Computed values

Rb2KYBr6 (P21/c); HSE06; calculated energy band gap 5.84 eV
LiClO4·3H2O (P6_3mc); r2SCAN+rVV10; stiffness matrix element C11 60.0 GPa; stiffness matrix element C12 24.5 GPa; stiffness matrix element C13 12.6 GPa; stiffness matrix element C33 35.3 GPa; stiffness matrix element C44 11.6 GPa
MnIn2Ti2S6 (C2/m); HSE06; largest eigenvalue of the hole effective mass tensor 1.6 m_e; density of states effective mass of holes 0.39 m_e; valence-band effective DOS at 300 K 6.1e+18 cm⁻³
Y7Sc (Fm-3m); r2SCAN; ωp 2.31 eV; vF,rms 2.27 ×10⁵ m/s; λ × ρ0 21.9 ×10⁻¹⁶ Ω m²
(10-12) CuBaAs surface (P6_3/mmc), terminated by CuAs over 2 Ba; r2SCAN+rVV10; E_vac − EF 2.83 eV
IrYbSr3O6 (R-3c); r2SCAN; me* 11.00 m_e
Nb6SnSb (Pm-3); r2SCAN (remark: metallic, and in good metals electrons carry most of the heat); Pugh ratio (K/G) 2.76; compressional wave velocity 5.40 km/s; shear sound velocity 2.67 km/s; vm 2.99 km/s; θD 337 K; minimum phonon thermal conductivity 0.85 W/(m·K)
Cu7Zn2 (P-62m); r2SCAN; stiffness matrix element C11 238 GPa; stiffness matrix element C12 124 GPa; stiffness matrix element C13 88.7 GPa; stiffness matrix element C33 249 GPa; stiffness matrix element C44 23.1 GPa
melt-quenched amorphous ZrO2, nickel in an interstitial position (Ni(i)), averaged over sites, Fermi level at top of valence band, nickel in equilibrium with its fcc metal; r2SCAN (remark: the same calculation in HSE06 failed its lab check; a learned potential made the glass); defect formation energy E_f in the +3 charge state -3.65 eV; defect formation energy E_f in the +2 charge state -3.18 eV; defect formation energy E_f in the +1 charge state -1.05 eV; defect formation energy E_f in the 0 charge state 1.94 eV
Sr4GeAs4 (P-43n); r2SCAN+rVV10; me* 1.10 m_e
Zn4Cu3Ru (P4/mmm); r2SCAN; average QTAIM charge of Ru -0.50 e; average QTAIM charge of Cu -0.12 e; average QTAIM charge of Zn 0.21 e
Zn2Ni3O8 (P63mc); r2SCAN+U; average on-site harmonic force constant for zinc 181 N/m; average on-site harmonic force constant for nickel 555 N/m; average on-site harmonic force constant for oxygen 258 N/m
Pt5Ta (Cmmm); r2SCAN; C_abs/V of a small sphere in water (400–700 nm) 8.7 μm²/μm³; C_abs/V of a small sphere in water (700–1350 nm) 3.8 μm²/μm³
SrMg2O3 (Immm), (001) surface, ending in SrO over Mg and, on the other side, ending in Mg over O; r2SCAN; γ_avg 1.17 J/m2; energy of occupied surface states above the valence band maximum 0.49 eV; unoccupied surface-state depth (Ec − Ess) 0.92 eV; mean tensile surface stress averaged over in-plane directions 1.9 N/m
AgAsSe (Pnma); r2SCAN+rVV10; Se-site Vzz 36.2 ×10²¹ V/m²; asymmetry parameter η of the Se EFG tensor 0.28
Hf3TaC4 (Pm-3m); MACE-MPA-0 (machine-learned potential) (remark: without LO-TO splitting); highest Γ-point phonon frequency 613 cm-1
wolframite-type WNiO4; WC; total magnetic moment per atom 0.33 Bohr magnetons per atom
GaMnTi2 (P4/mmm); r2SCAN; modulus of rigidity 83.4 GPa; Young's modulus 214 GPa; transverse contraction ratio 0.28; ρ_calc 6.44 g/cm^3; hydrostatic bulk modulus 161 GPa; universal elastic anisotropy (AU) 0.31
skutterudite Pt4LaGe12; r2SCAN, from the optical spectrum; ωp,intra 3.57 eV
ZrRh3/GaN (0001) contact; r2SCAN; interface energy 1.24 J/m2
TiGe2 on GaSb(001); r2SCAN; interface energy 1.05 J/m2
NbTaW2Si2 (Fmm2), on the lattice of HfTaW2Si2; PBEsol; calculated energy band gap 0.00 eV
FeZnBaKO4 (P-1); r2SCAN; ΔEf -1.98 eV atom⁻¹
Fm-3m TiN(100) on Pnma GaO2H(100); r2SCAN+rVV10 with HSE06 band edges (remark: this method failed a lab check: a barrier's change between two metals on one substrate); barrier height ΦBn 0.209 eV; barrier height ΦBp 5.32 eV
BaAs2Se4 (Cc); r2SCAN+rVV10; electron effective mass me* at 7° from the (001) normal 0.78 m_e; electron effective mass along a direction 7° from [100] 1.9 m_e; conduction-band effective mass along b 4.4 m_e
(100) In2ZnRh4Y surface (P4/mmm), terminated by YRh2In over Rh2ZnIn; r2SCAN; E_vac − EF 3.89 eV
Ga5In2 (C2/m); r2SCAN; imaginary part of the dielectric constant due to interband transitions at 3 eV 9.4; imaginary part of the dielectric constant due to interband transitions at 5 eV 2.4
In2ZnSe2S2 (P1), sulfur vacancy defect (Vac(S)), lattice site 1a (0.62 0.09 0.75), growth environment most favourable for its incorporation; r2SCAN+rVV10 with HSE06 band edges; energy of defect formation with the Fermi level at the gap centre 1.39 eV
Al3AuZr2 (R-3m); r2SCAN; absolute local spin moment on Zr including SOC 0.28 μ_B; net spin moment μS from a spin-orbit calculation 0.81 μB per formula unit
Mg2HgBeS4 (R3m); PBEsol; mean atomic volume 21.0 Å3/atom
Y2ZrN3 (P-3m1), at 4 GPa; PBEsol+SOC; calculated energy band gap 0.00 eV
Ca2Sn2SeS3 (I4/mmm); r2SCAN; ρ_calc 4.142 g/cm^3; ⟨dNN⟩ 2.883 Å; unit-cell parameter a 5.826 Å; lattice parameter c 11.64 Å; mean interatomic distance between sulfur and its 6 nearest neighbouring atoms 2.904 Å; mean interatomic distance between selenium and its 6 nearest neighbouring atoms 2.936 Å